First-principles data

Cs3Sn2Br9 (P-3m1) by r²SCAN+rVV10 => conventional cell volume 494.8 Å³, number of formula units Z 1
ZrS2 (C2/m) by r²SCAN => volume of the conventional unit cell (18 atoms) 417.7 Å³
LaGa2 (Imma) by PBEsol => conventional cell volume 266.4 Å³, number of formula units Z 4
ScGe2SbTe5 (Cm) by PBEsol => unit cell volume 523.1 Å³, number of formula units Z 2
Mg2AuSn (P4/mmm) by LDA => cell volume 78.21 Å³, number of formula units Z 1
Ac2PbBiSb3 (P-4m2) by r²SCAN+rVV10 => cell volume (Z = 1) 248.5 Å³
Pb2SnZnS4 (Pm) by HSE06 => unit cell volume (Z = 1) 230.2 Å³, volume per atom 28.77 Å³
CuScO2 (Pna21) by MACE-MPA-0 (machine-learned potential) => conventional cell volume 191.4 Å³, number of atoms in the cell 16, volume per atom 11.96 Å³
U5IrSb3 (P63/mcm) by PBE => unit cell volume 445.7 Å³, number of formula units Z 2
AlGaO3 (R32) by SevenNet-l3i5 (machine-learned potential) => volume of the unit cell (hexagonal axes) 281.5 Å³, number of formula units Z 6
Ga2SbTe3Se (Cm) by PBEsol => unit cell volume 398.0 Å³, number of atoms in the cell 14
Cr3WB4 (Pc) by r²SCAN => conventional cell volume 141.2 Å³, number of atoms in the cell 16, volume per atom 8.826 Å³